When the (100) facet of YbPdGa in Pnma, #62 (outermost layer Yb, subsurface Yb) is calculated with r2SCAN, the workfunction is 2.65 eV.
We ran DD-RSH-CAM on a lithium dopant on a zinc site in melilite-type distrontium zinc disilicate (remark: further charges may be stable) and found that its charge-state transition level (-/0) referenced to the VBM is 2.43 eV and its charge-state transition level (-/0) under the CBM is 5.75 eV.
When U4Hf3P8 in R-3m is calculated with r2SCAN, the net magnetic moment μ is 0.00 μB/atom.
When Ni2CuTe6 in C2/m, #12 is calculated with rVV10, the wavenumber of the lowest-lying optical phonon at the Brillouin zone centre (negative if imaginary) is 40.83 1/cm.
We ran r2SCAN on SiSb in P-6m2 and found that its mean atomic volume is 32.9 Å^3/atom.
We ran r2SCAN+rVV10 on Sr3Ca2Bi4 in P21/c and found that its mean Sr Bader volume is 22.0 Å3, its mean Ca Bader volume is 16.2 Å3 and its mean Bi Bader volume is 53.7 Å3.
We ran r2SCAN shifted to the HSE06 gap on CaAl2SiO6 in P2_1/c, #14 and found that its energy at which direct absorption first reaches 1 per micrometre is 6.69 eV, its calculated absorption onset relative to the band gap is 0.41 eV, its energy at which direct absorption first reaches 10 per micrometre is 7.92 eV, its direct contribution to the absorption coefficient at 589 nm is 0.00 per μm and its theoretical maximum power conversion efficiency of a 0.5 μm thick solar cell from direct absorption is 0.0 %.
We ran LAK on TiCoNiAl in Pmmm and found that its calculated bandgap energy is 0.00 eV.
We ran r2SCAN+rVV10 on Ta2C(01-11) on a MnAs(10-10) substrate and found that its ideal work of separation is 2.82 J m⁻², its shortest nearest-neighbour distance across the interface is 2.26 angstrom and its contact potential difference is -0.351 eV.
We ran GFN1-xTB (tight binding) on In3AlN4 in R3m, #160 (remark: without LO-TO splitting) and found that its highest Γ-point phonon frequency is 507 1/cm.
We ran r2SCAN on the (001) facet of tetragonal spinel CuRh2O4 and found that its workfunction is 4.73 eV.
When CoNi7 in P-6m2, #187 is calculated with PET-OMat-S (machine-learned potential), the wavenumber of the lowest-lying optical phonon at the Brillouin zone centre (negative if imaginary) is 137.4 1/cm.
When interstitial fluorine in double perovskite Cs2NaScF6 (in the growth limit that most favours this defect) is calculated with r2SCAN with HSE06 band edges, the formation energy at the VBM for charge state +1 is 0.75 eV, the formation energy at the VBM for charge state 0 is 2.06 eV and the formation energy at the VBM for charge state -1 is 5.04 eV.
When Cu3NbSe4(110) on top of InGaSb2(100) [zincblende (110)] is calculated with r2SCAN+rVV10 with HSE06 band edges, the valence band offset of Cu3NbSe4 with respect to InGaSb2 is -1.09 eV and the conduction band offset of Cu3NbSe4 with respect to InGaSb2 is 0.94 eV.
We ran r2SCAN+U on La3MnGa5O14 in P321 (at 300 K) and found that its phononic part of the thermal conductivity for heat flow along the crystallographic a axis is 1.3 W/m-K, its κL along b is 1.3 W/m-K and its c-axis lattice thermal conductivity is 2.0 W/m-K.
When NdCuAl3 in I4mm, #107 is calculated with r2SCAN, the net magnetic moment μ is 0.65 μB/atom.